Computed values

Compound; Space group; Functional; Result
Hf1 Si6 Ti1 W1; #3; DFT-PBEsol; "cell volume V 128.1 Å³; number of atoms in the cell 9"
Mn1 O5 Rh1 Zr1; #9; r²SCAN+U; cell volume V (32 atoms) 358.4 Å³